Simulation summary

Within r²SCAN+U, BaW3O9 (space group Pmma, no. 51) is found to have a d ln μ/d ln V of the magnetic moment μ of 2.03 and a hydrostatic bulk modulus of 184 GPa.

Nb2WMo4 (100) (space group Fmm2, no. 42) (7.9 Å thick) was studied in DFT-r2SCAN, where its work function Φ equals 3.89 eV.

Within DFT-r2SCAN, Ba2Cu2Se3 (space group P2_1/m, no. 11) is found to have a calculated minimum vertical gap between the valence and conduction bands of 1.10 eV.

Within r²SCAN+DMFT at 600 K with a fixed double counting, HfNbMn3Ga (space group P63mc) (double counting: fixed, bands: r2scan, kelvin: 600) is found to have a proportion of states on the magnetic ions at the poorer edge of the DMFT band gap, defined as 0 if the gap is absent or set by a broad band of 0.00 %.

KNpCl6 (space group R-3, no. 148) was studied in r²SCAN+rVV10, where its largest spin magnetic moment in an atom-centered sphere equals 2.15 μB.

Within DFT-r2SCAN, Ca2Ir2Cu (space group Immm, no. 71) is found to have a zz component of the Ca electric-field-gradient tensor in its principal axis system of -3.10 ×10²¹ V/m², a (Vxx − Vyy)/Vzz at the Ca site of 0.93, a magnitude of CQ(Ca) of 3.06 MHz, a highest-frequency Ca NQR line of 0.594 MHz, a zz component of the Cu electric-field-gradient tensor in its principal axis system of -4.65 ×10²¹ V/m² and a (Vxx − Vyy)/Vzz at the Cu site of 0.43.

Within DFT-r2SCAN, LaScMgSn2 (space group I-4m2) is found to have a plasma energy of 2.69 eV, a r.m.s. Fermi speed of 4.59 ×10⁵ m/s, a product of resistivity and mean free path of 32.3 ×10⁻¹⁶ Ω m², a smallest intraband plasma frequency of 2.26 eV, a largest intraband plasma frequency of 3.39 eV and a resistivity scaling figure of merit ρλ for the best axis of 21.2 ×10⁻¹⁶ Ω m².

Within HSE06+BSE, orthorhombic silicon diselenide (space group Ibam, no. 72) is found to have a binding energy Eb of the lowest-energy direct exciton of 0.507 eV.

Within DFT-PBEsol, Co2Rh (space group Pnma, no. 62) is found to have a calculated band gap of 0.00 eV.

Sr2ZnAsSb (space group P21/m) was studied in DFT-PBEsol, where its enthalpy of formation equals -0.86 eV/atom.

lithium hydrogen difluoride (space group R-3m, no. 166) was studied in DFT-r2SCAN (remark: without LO-TO splitting), where its ω_max(Γ) equals 1518 cm-1.

Within r²SCAN+rVV10, La2AgGaTe5 (space group Cmc2_1, no. 36) is found to have a VB1–VB2 splitting of 0.03 eV.